{"formula": "MgCdSb4", "sg": "F222", "case": "temperature: 600, bands: hse06, carriers: holes, doping: 19", "xc": "AMSET without the carriers' screening of phonons (r²SCAN's bands fitted to HSE06's, with spin-orbit coupling)", "Fröhlich scattering fraction for holes in the impurity-free crystal at 600 K [%]": 85, "hole POP scattering rate at 600 K (undoped crystal) [per ps]": 57.2, "Seebeck coefficient calculated with AMSET at 600 K and a hole concentration of 10¹⁹ cm⁻³ [uV/K]": 452}